PBE gives HfTaB4 (space group P6/mmm) an average volume per atom of 9.6 Å³/atom. r²SCAN gives Al1 Dy2 Ge2 (space group P4/mbm, #127) a density of 7.94 g/cm^3, an energy relative to competing phases of 18 meV atom⁻¹ and a DOS at EF of 0.33 per eV per atom.